DFT results

We ran GGA-PBE on KYAg8 (space group C2/m) and found that its cell volume V is 455.2 Å³ and its number of atoms in the cell is 20.
When SrMg2Au (space group Cmcm) is calculated with r²SCAN, the unit cell volume (Z = 4) is 419.5 Å³.
We ran r2SCAN+rVV10 on B3N2P (space group P-6m2) and found that its volume of the unit cell (12 atoms) is 136.8 Å³ and its volume per atom is 11.40 Å³.
We ran r²SCAN on RbBa2TaNb2O10 (space group Cmcm) and found that its cell volume V (Z = 4) is 1016 Å³.
We ran GGA-PBEsol on InBr (space group Cmcm) and found that its unit cell volume (Z = 4) is 242.1 Å³.
We ran r²SCAN on Na3Sr3AsSb2 (space group P-62m) and found that its cell volume is 274.0 Å³ and its number of formula units Z is 1.
When Mo2Co (space group Fm-3m) is calculated with SevenNet-0 (machine-learned potential), the cell volume V (12 atoms) is 188.3 Å³.
When Ag2AlGaSTe3 (space group P1) is calculated with HSE, the unit-cell volume is 225.9 Å³ and the number of formula units Z is 1.
We ran r2SCAN+rVV10 on SmBiO4 (space group C2/c) and found that its cell volume (Z = 4) is 329.3 Å³.
When Sc3Ir3GeP2 (space group P-62m) is calculated with r²SCAN, the cell volume (9 atoms) is 139.6 Å³ and the volume per atom is 15.51 Å³.
We ran r²SCAN on Ba2Cu3O5 (space group Cmmm) and found that its unit-cell volume (20 atoms) is 298.7 Å³ and its volume per atom is 14.94 Å³.
We ran r2SCAN+U on Ca(VO)2(PO4)2 (space group Fdd2) and found that its cell volume V (Z = 8) is 1331 Å³.
We ran PET-OMat-S (machine-learned potential) on CaMn2Bi2 (space group P21/m) (remark: not the ground state) and found that its volume of the unit cell is 249.5 Å³ and its number of atoms in the cell is 10.
When Hf2Ir2BiSb (space group Pm) is calculated with r²SCAN, the unit cell volume is 514.1 Å³ and the number of atoms in the cell is 24.
When Ac4GeSe3 (space group R-3m) is calculated with r²SCAN, the unit cell volume (hexagonal axes) is 787.2 Å³, the number of atoms in the cell is 24 and the volume per atom is 32.80 Å³.
When Ir2TlPb2 (space group P-3m1) is calculated with PET-OMat-S (machine-learned potential), the unit cell volume (Z = 1) is 113.0 Å³.
We ran SevenNet-l3i5 (machine-learned potential) on Ti4S3O3 (space group C2) and found that its conventional cell volume (Z = 2) is 287.2 Å³.
We ran r²SCAN on Hf3CP2 (space group P-3m1) and found that its unit cell volume is 95.94 Å³, its number of formula units Z is 1 and its volume per atom is 15.99 Å³.
When LaCu3Se3 (space group P-31m) is calculated with r²SCAN, the unit-cell volume (Z = 2) is 296.5 Å³ and the volume per atom is 21.18 Å³.
When Mg2Pt3Zn (space group R-3m) is calculated with MACE-MPA-0 (machine-learned potential), the volume of the unit cell (hexagonal axes) is 303.6 Å³ and the number of formula units Z is 3.
We ran r²SCAN on La3CoZn (space group Pmc21) and found that its conventional cell volume (Z = 2) is 268.2 Å³.
We ran r²SCAN on BaBeTiO4 (space group P63) and found that its unit cell volume is 202.2 Å³, its number of atoms in the cell is 14 and its volume per atom is 14.44 Å³.
We ran rVV10 on ZrRuI6 (space group P31m) and found that its cell volume V (Z = 1) is 288.1 Å³.
When AlB3As2P2 (space group Pmm2) is calculated with GFN1-xTB (tight binding), the volume of the conventional unit cell (Z = 1) is 139.4 Å³.